DFT results

When triclinic C14H21NO2S [P1] is calculated with r²SCAN+rVV10, the energy above the convex hull is 135 meV atom⁻¹, the cohesive energy is 4.56 eV per atom and the crystal density is 1.31 g/cc.

When triclinic Ca10InNb5O24 [P1] is calculated with DFT-r2SCAN, the energy above the convex hull is 13 meV atom⁻¹, the cohesive energy is 6.23 eV per atom and the crystal density is 4.45 g/cc.

We ran r²SCAN+rVV10 on orthorhombic CsLiPaSe3 [Cmcm] and found that its energy above the convex hull is 0.0 meV atom⁻¹, its cohesive energy is 4.54 eV per atom, its crystal density is 5.55 g/cc and its ΔH_f (incl. SOC) is -1.648 eV per atom.

We ran DFT-r2SCAN on monoclinic CsRbCN2 [Cm] and found that its energy above the convex hull is 13 meV atom⁻¹, its cohesive energy is 4.28 eV per atom and its crystal density is 3.80 g/cc.

We ran DFT-r2SCAN on Ba3CaRu2O9 [P-3m1] and found that its energy above the convex hull is 0.0 meV atom⁻¹, its cohesive energy is 5.47 eV per atom and its crystal density is 6.32 g/cc.

When rhombohedral Li2Mg3GeSi [R3m] is calculated with DFT-r2SCAN, the energy above the convex hull is 13 meV atom⁻¹, the cohesive energy is 2.70 eV per atom and the crystal density is 2.41 g/cc.

We ran DFT-r2SCAN on rhombohedral Li8PoO6 [R-3] and found that its energy above the convex hull is 17 meV atom⁻¹, its cohesive energy is 3.95 eV per atom, its crystal density is 4.15 g/cc and its ΔH_f (incl. SOC) is -1.782 eV per atom.

We ran r²SCAN+rVV10 on BiTiO3Cl [C2/m] and found that its energy above the convex hull is 38 meV atom⁻¹, its cohesive energy is 5.29 eV per atom, its crystal density is 5.95 g/cc and its ΔH_f (incl. SOC) is -2.324 eV per atom.